Calculated properties

crystal & space group & functional & result \\
\hline
Mn$_6$ScGe$_6$ & P6/mmm & DFT-r2SCAN & reflectance (λ = 450 nm) 47 %; reflectance (λ = 550 nm) 48 %; reflectance (λ = 633 nm) 56 %; reflectance (λ = 650 nm) 56 % \\
CeTcH4 & Ama2 & r2SCAN shifted to the HSE06 gap & real part of the refractive index for E ∥ a at 589 nm 3.95; refractive index n$_b$ at 589 nm 3.34; real part of the refractive index for E ∥ c at 589 nm 3.89 \\
BaSrCa2P2O & I4mm & DFT-r2SCAN & formation energy per atom -1.9 eV per atom \\
potassium bromate & R3m & DFT-r2SCAN & k²_max (thickness-shear mode) 15.0 %; highest e$_{31}$,f under substrate clamping 0.27 C/m²; maximum harvesting FOM (e$_{31}$,f)²/(ε_0ε_r) 0.93 GPa \\